DFT results

r2SCAN meta-GGA predicts that hexagonal TaCuSi [P63/mmc] has a cell volume V of 84.52 Å³, a number of formula units Z of 2 and a volume per atom of 14.09 Å³. r2SCAN meta-GGA gives monoclinic ZrTiO4 [P21/c] a cell volume V of 270.2 Å³ and a number of atoms in the cell of 24.